{"formula": "LaRhH2", "sg": "P4/mmm", "xc": "DFT-r2SCAN", "zz component of the H electric-field-gradient tensor in its principal axis system [×10²¹ V/m²]": 0.43, "η_Q(H)": 0.09, "magnitude of e²qQ/h at the H site [MHz]": 0.030, "maximum hydrogen nuclear quadrupole resonance (NQR) frequency [MHz]": 0.023}